| formula | symmetry | method | formation enthalpy [eV/atom] |
|---|---|---|---|
| SrCa2Zn | Cmcm | r2SCAN meta-GGA | -0.1 |
| Na5HBr3F | Cm | r2SCAN meta-GGA | -1.7 |
| Ti2MnIr | P4/mmm | r2SCAN meta-GGA | -0.6 |
| Sr2ZnUS5 | Cmc21 | r2SCAN meta-GGA | -1.9 |